DFT results

[r2SCAN shifted to the HSE06 gap] NaYO₂ (sodium yttrium oxide) [R3̄m]: static refractive index n(0) = 1.81, ε_∞ = 3.26, refractive index at 589 nm = 1.83, long-wavelength refractive-index anisotropy = 0.087, double refraction for 589 nm light = 0.093, Abbe value = 41